First-principles data

Within r2SCAN meta-GGA, B-type promethium oxide is found to have a mean Bader basin volume (Pm) of 16.2 Å³ and a mean Bader basin volume (O) of 14.8 Å³.

Within r2SCAN meta-GGA, the barium neodymium ruthenium oxide Ba2NdRuO6 [No. 12] is found to have a mean Bader basin volume (Ba) of 23.3 Å³, a mean Bader basin volume (Nd) of 15.6 Å³, a mean Bader basin volume (Ru) of 9.7 Å³ and a mean Bader basin volume (O) of 13.7 Å³.